C6H13CdNO9 in P2_1, #4 by r2SCAN+rVV10 → in-plane electron mass 0.87 mₑ, m_e* (DOS) 1.0 mₑ, conduction-band effective DOS at room temperature 2.5e+19 per cm³, energy separation to the next conduction band 0.11 eV, effective hole mass 6.3 mₑ, in-plane hole mass 4.8 mₑ